formula, space group, theory, electronic DOS in a window of about ±0.2 eV centered on the Fermi energy [states/eV per atom]
BaTi2TlO6, "Cm, no. 8", GGA-PBEsol, 0.431